DFT (r2SCAN) predicts that a (11-20) slab of OsCeRa₂O₆ (space group No. 194) has an adsorption energy of CO on a metal or metalloid ion of -2.59 eV.
r2SCAN+U predicts that a (112) slab of bismuth nickelate (space group No. 2) has an adsorption energy of CO on a metal or metalloid ion of -0.69 eV.